Computed values

Within r2SCAN with HSE06 band edges, a chlorine atom occupying an oxygen lattice site in 3R-CuLaO2 (under the most favorable growth conditions for the defect) is found to have an energy of defect formation with the Fermi level at the gap centre of 2.21 eV.